Compound & Space group & Method & Cell volume [Å³] & Number of formula units Z & Volume per atom [Å³] \\
\hline
Co$_4$AgSn$_5$ intermetallic & P4/mmm, No. 123 & PET-OMat-S (machine-learned potential) & 172.5 & 1 & 17.25 \\